{"compound": "CaPbO3", "space_group": "Pnma", "method": "DFT (r2SCAN)", "shear modulus [GPa]": 57.7, "Young's modulus [GPa]": 151, "Poisson ratio": 0.31, "density [g/cm³]": 7.17, "hydrostatic bulk modulus [GPa]": 129, "universal anisotropy index": 0.18}
{"compound": "TaGa2", "space_group": "Cmcm", "method": "DFT (r2SCAN)", "shear modulus [GPa]": 98, "Young's modulus [GPa]": 241}